formula; system; method; remark; result
monoclinic HfO₂; interstitial cobalt (Coᵢ) diffusion, neutral charge state, unpaired electrons: 1; r²SCAN; -; "migration energy barrier Em parallel to the (1 0 0) plane 2.13 eV; migration barrier ΔEm in all three dimensions (upper limit) 2.95 eV"
rutile SnO₂; interstitial lithium (Liᵢ) diffusion, 1+ charge state; RPA+ on r2SCAN's orbitals; this method missed its lab check; migration barrier along [0 0 1] 0.13 eV